LaSbO4 in P21/c, (11-2) surface, ending in half a plane of O over O, 2 O, half a plane of O and Sb2O, from the bulk band edges
functional: HSE06
surface electron affinity: 2.98 eV

AuLa5Se8 in No. 82
functional: r²SCAN+rVV10
electron occupation of the 5d subshell per lanthanum atom: 1.8
electron occupation of the 4f subshell per lanthanum atom: 0.2
occupied La 4f band centre relative to the VBM: -1.88 eV
electron occupation of the 5d subshell per gold atom: 9.8
occupied Au 5d band centre relative to the VBM: -2.83 eV
electron occupation of the 4p subshell per selenium atom: 4.6

AsB2BaBiO7 in No. 146
functional: r²SCAN+D3(BJ)-ATM
remark: doubtful: the cell and its end members may not have kept one structure
enthalpy of mixing ΔH_mix from the R32 end members BaAs2B2O7 and BaBi2B2O7: -5.319 meV/atom

F5K2NaOV in No. 107
functional: r²SCAN+U
EFG Vzz (K): 0.30 ×10²¹ V/m²
ηQ(K): 0.22
magnitude of e²qQ/h at the K site: 0.433 MHz
highest K NQR frequency: 0.218 MHz
EFG Vzz (Na): -0.155 ×10²¹ V/m²
ηQ(Na): 0.00

Br4FeH in No. 9
functional: HSE06
theoretical Eg: 2.70 eV

CsFH3O3P in No. 14
functional: HSE06
clamped-ion dielectric permittivity ε(∞): 2.29
refr. index: 1.51
optical anisotropy Δn: 0.042
reflectivity below the band gap: 0.042
high-frequency polarizability α∞: 8.60 Å³ per formula unit

Ga6NP5 in No. 156
functional: M05
theoretical Eg: 1.08 eV

AlAs4In6P3 in No. 160, P = 2 GPa
functional: SevenNet-l3i5 (machine-learned potential)
mean atomic volume: 21.3 Å³ per atom

C13H3BBr6F2N2S in No. 2
functional: r²SCAN+rVV10 shifted to the HSE06 gap
RI (long-wavelength limit): 2.04
clamped-ion dielectric permittivity ε(∞): 4.16
double refraction at long wavelengths: 0.624
Δn at 589 nm: 3.772
photon energy hν at the 1 per micron onset of direct absorption: 1.94 eV
theoretical E_onset − Eg: 0.05 eV

Al3Au2Si5 in No. 13
functional: r2SCAN
mean atomic volume: 19.4 Å³ per atom

Cu2HgSe2Te2Ti in No. 5
functional: r2SCAN
mean distance between the titanium site and the 4 closest atoms: 2.531 Å

CsH3Mg in No. 166, electrons
functional: HSE06 + SOC
S (900 K, doping 1e+18 cm⁻³): -512 μV K⁻¹
S (900 K, doping 1e+19 cm⁻³): -316 μV K⁻¹
S (900 K, doping 1e+20 cm⁻³): -138 μV K⁻¹